DFT results

With PBEsol+DMFT, we obtain for trigonal HfPd2P2 (hafnium palladium phosphide) (space group P-3m1, no. 164) an electronic heat capacity coefficient γ of 7.590 mJ/(mol K²).
Calculations on tetragonal intermetallic CaCu4Zn8 (space group I4/mmm, no. 139) with DFT (r2SCAN) yield an energy above hull of 12 meV/atom, a cohesive energy of 2.44 eV/atom, a states at Fermi level of 0.34 per eV per atom, an unenhanced Sommerfeld coefficient of 10.4 mJ/(mol K²) and a density of 7.27 g/cm³.
With r2SCAN+rVV10, we obtain for rhombohedral HgP2 (mercury phosphide) (space group R3m, no. 160) an isochoric heat capacity (50 K) of 30.3 J/(mol K), an isochoric heat capacity (100 K) of 43.5 J/(mol K), an isochoric heat capacity (200 K) of 59.4 J/(mol K), an isochoric heat capacity (298 K) of 66.6 J/(mol K), an isochoric heat capacity (600 K) of 72.6 J/(mol K) and an isochoric heat capacity (1000 K) of 74.1 J/(mol K).
Calculations on rhombohedral P2Se6Sn (space group R3, no. 146) with r2SCAN+rVV10 yield an isochoric heat capacity (50 K) of 81.9 J/(mol K), an isochoric heat capacity (100 K) of 140.4 J/(mol K), an isochoric heat capacity (200 K) of 187.2 J/(mol K), an isochoric heat capacity (298 K) of 204.3 J/(mol K), an isochoric heat capacity (600 K) of 218.7 J/(mol K) and an isochoric heat capacity (1000 K) of 222.3 J/(mol K).
Calculations on monoclinic TaNi2Te3 (tantalum nickel telluride) (space group P2_1/m, no. 11) with r2SCAN+rVV10 yield an energy above hull of 2 meV/atom, a cohesive energy of 4.66 eV/atom, a states at Fermi level of 0.38 per eV per atom, an unenhanced Sommerfeld coefficient of 5.28 mJ/(mol K²), a density of 8.28 g/cm³ and a formation energy with spin-orbit coupling of -0.374 eV/atom.
With PET-OMAD-S (machine-learned potential), we obtain for hexagonal HfZrB4 (hafnium zirconium boride) (space group P6/mmm, no. 191) a lowest optical phonon at the zone centre (negative if imaginary) of 175.8 cm⁻¹, a mean linear thermal expansion coefficient at 300 K of 5.172 10⁻⁶/K, a thermal expansion coefficient across the c axis at 300 K of 3.275 10⁻⁶/K, a thermal expansion coefficient along the c axis at 300 K of 8.966 10⁻⁶/K, a mean Grüneisen parameter at 300 K of 1.228 and a heat capacity at constant pressure at 300 K of 100.68 J/(mol K).
With r2SCAN+rVV10, we obtain for CaY5Sb6 (space group C2/m) an energy above hull of 22 meV/atom, a cohesive energy of 4.72 eV/atom, a states at Fermi level of 0.21 per eV per atom, an unenhanced Sommerfeld coefficient of 6.0 mJ/(mol K²), a density of 5.62 g/cm³ and a formation energy with spin-orbit coupling of -1.336 eV/atom.
With DFT (r2SCAN), we obtain for orthorhombic Y2BiIrO8 (yttrium bismuth iridium oxide) (space group Cmmm, no. 65) an isochoric heat capacity (50 K) of 41 J/(mol K), an isochoric heat capacity (100 K) of 102 J/(mol K), an isochoric heat capacity (200 K) of 190 J/(mol K), an isochoric heat capacity (298 K) of 235 J/(mol K), an isochoric heat capacity (600 K) of 280 J/(mol K) and an isochoric heat capacity (1000 K) of 292 J/(mol K).
Calculations on rhombohedral intermetallic Mn2Bi3 (space group R-3c, no. 167) with DFT (r2SCAN) yield an energy above hull of 111 meV/atom, a cohesive energy of 2.59 eV/atom, a states at Fermi level of 0.52 per eV per atom, an unenhanced Sommerfeld coefficient of 6.15 mJ/(mol K²), a density of 9.22 g/cm³ and a formation energy with spin-orbit coupling of 0.083 eV/atom.
Calculations on CaMgPtIn (space group Cmc21) with DFT (r2SCAN) yield an energy above hull of 0.0 meV/atom, a cohesive energy of 3.76 eV/atom, a states at Fermi level of 0.38 per eV per atom, an unenhanced Sommerfeld coefficient of 3.56 mJ/(mol K²), a density of 6.95 g/cm³ and a formation energy with spin-orbit coupling of -0.779 eV/atom.
With DFT (r2SCAN), we obtain for orthorhombic Ta3AlB4 (tantalum aluminum boride) (space group Pmmm, no. 47) an energy above hull of 97 meV/atom, a cohesive energy of 7.16 eV/atom, a states at Fermi level of 0.44 per eV per atom, an unenhanced Sommerfeld coefficient of 8.32 mJ/(mol K²), a density of 11.75 g/cm³ and a formation energy with spin-orbit coupling of -0.635 eV/atom.
Calculations on Cr2Co3Ir3 (space group P-6m2) with DFT (r2SCAN) yield an energy above hull of 73 meV/atom, a cohesive energy of 5.40 eV/atom, a states at Fermi level of 0.67 per eV per atom, an unenhanced Sommerfeld coefficient of 12.72 mJ/(mol K²), a density of 13.9 g/cm³ and a formation energy with spin-orbit coupling of -0.087 eV/atom.